First-principles data

Within r2SCAN+rVV10, triclinic TlNpH2F8 (P-1, No. 2) is found to have an electron mass (at 10° from c) of 43 m_e.